- M'-dysprosium tantalate, -1% strain applied along the [010] axis: SCAN (remark: not the ground state) magnetic moment per atom 0.83 μ_B/atom
- Sn3S13 (Cm): r2SCAN+rVV10 magnetic moment per atom 0.00 μ_B/atom
- monoclinic Bi2AlReO8 (Pm, No. 6): DFT (r2SCAN) magnetic moment per atom 0.00 μ_B/atom
- hexagonal MoSi2P2Te2 (P-6m2, No. 187): r2SCAN+rVV10 magnetic moment per atom 0.00 μ_B/atom
- AgB3O5 (C2): r2SCAN+rVV10 magnetic moment per atom 0.00 μ_B/atom
- SrGeTeS (P21/m): DFT (r2SCAN) magnetic moment per atom 0.00 μ_B/atom
- tetragonal Pt5In4Al6 (I4/mmm, No. 139): DFT (r2SCAN) magnetic moment per atom 0.00 μ_B/atom
- cubic Sr2PdTl (Fm-3m, No. 225): DFT (PBE) magnetic moment per atom 0.00 μ_B/atom
- tetragonal Zr5Te4 (I4/m, No. 87): r2SCAN+rVV10 magnetic moment per atom 0.00 μ_B/atom
- monoclinic KSrUTe3 (C2/m, No. 12): DFT (PBE) magnetic moment per atom 0.50 μ_B/atom
- ZrNbMoB7 (R-3m): DFT (PBE) magnetic moment per atom 0.00 μ_B/atom
- rhombohedral NaZr2AsTe2 (R-3m, No. 166): r2SCAN+rVV10 magnetic moment per atom 0.00 μ_B/atom
- hexagonal PbThF6 (P-62c, No. 190): r2SCAN+rVV10 magnetic moment per atom 0.00 μ_B/atom
- hexagonal TiMoP (P-62m, No. 189): DFT (r2SCAN) magnetic moment per atom 0.00 μ_B/atom
- orthorhombic BaMn2O3 (Immm, No. 71): r2SCAN+U magnetic moment per atom 0.00 μ_B/atom
- RbFeTi2O6 (P2/m): DFT (r2SCAN) magnetic moment per atom 0.00 μ_B/atom
- Cs2NaLaSb2 (P-4m2): DFT (r2SCAN) magnetic moment per atom 0.00 μ_B/atom
- trigonal HgCd2S3 (P3m1, No. 156): r2SCAN+rVV10 magnetic moment per atom 0.00 μ_B/atom
- Na16PdO7 (Fm-3m): DFT (r2SCAN) magnetic moment per atom 0.00 μ_B/atom
- hexagonal Hf3Ta2Ga3H (P63/mcm, No. 193): DFT (r2SCAN) magnetic moment per atom 0.00 μ_B/atom
- tetragonal MnFe2S4 (I-42m, No. 121): r2SCAN+rVV10 magnetic moment per atom 0.00 μ_B/atom
- La2PdIn8 (P4/mmm): DFT (r2SCAN) magnetic moment per atom 0.00 μ_B/atom
- trigonal K3Lu(BO3)2 (P-3m1, No. 164): DFT (r2SCAN) magnetic moment per atom 0.00 μ_B/atom
- rhombohedral LiBe(CO3)F (R3, No. 146): DFT (r2SCAN) magnetic moment per atom 0.00 μ_B/atom
- rhombohedral Sr2Ca3Mg4In (R-3m, No. 166): DFT (PBE) magnetic moment per atom 0.00 μ_B/atom
- tetragonal K2PtBr5 (P4/m, No. 83): DFT (r2SCAN) magnetic moment per atom 0.00 μ_B/atom
- rhombohedral RbLiSn2Te3 (R3m, No. 160): r2SCAN+rVV10 magnetic moment per atom 0.00 μ_B/atom
- cubic LiTaRu2 (Fm-3m, No. 225): DFT (r2SCAN) magnetic moment per atom 0.00 μ_B/atom
- orthorhombic TlSn2SbO8 (Immm, No. 71): r2SCAN+rVV10 magnetic moment per atom 0.00 μ_B/atom
- rhombohedral LiLu2CuSe4 (R-3m, No. 166): DFT (r2SCAN) magnetic moment per atom 0.00 μ_B/atom
- tetragonal thorium oxytelluride (P4/nmm, No. 129): DFT (PBEsol) magnetic moment per atom 0.00 μ_B/atom
- rhombohedral lithium iron(III) oxide (R-3m, No. 166): r2SCAN+U magnetic moment per atom 0.25 μ_B/atom